First-principles data

## Zn3AlSbTe3 (Pmn2_1)
MPB, on r2SCAN with the gap of HSE06 results
least pitch of two waveguides at 633 nm: 511 nm